Calculated properties

r2SCAN meta-GGA gives La2Pt8B (#38) an elastic constant (C11) of 306 GPa, an elastic constant (C12) of 152 GPa, an elastic constant (C13) of 125 GPa, an elastic constant (C22) of 225 GPa, an elastic constant (C23) of 138 GPa and an elastic constant (C33) of 256 GPa.
r2SCAN+rVV10 gives CuHg2AlSe4 (I-4) an elastic constant (C16) of -0.4 GPa.
r2SCAN meta-GGA gives HfIrPt2 (P4/mmm) an elastic constant (C11) of 405 GPa, an elastic constant (C12) of 197 GPa, an elastic constant (C13) of 201 GPa, an elastic constant (C33) of 404 GPa, an elastic constant (C44) of 164 GPa and an elastic constant (C66) of 153 GPa.
r2SCAN meta-GGA gives AgIn8Bi2 (#12) an elastic constant (C46) of 2.1 GPa.
r2SCAN meta-GGA predicts that LaSn (#63) has an elastic constant (C44) of 17.9 GPa, an elastic constant (C55) of 65.0 GPa and an elastic constant (C66) of 29.0 GPa.
r2SCAN meta-GGA gives Y2O2S (P63/mmc) an elastic constant (C11) of 212 GPa, an elastic constant (C12) of 97.9 GPa, an elastic constant (C13) of 74.4 GPa, an elastic constant (C33) of 228 GPa and an elastic constant (C44) of 71.5 GPa.
r2SCAN meta-GGA gives Y6P3TeS2 (#12) an elastic constant (C46) of -8.5 GPa.
r2SCAN+U gives ScCrF6 (#225) an elastic constant (C11) of 285 GPa, an elastic constant (C12) of 21.6 GPa and an elastic constant (C44) of 23.4 GPa.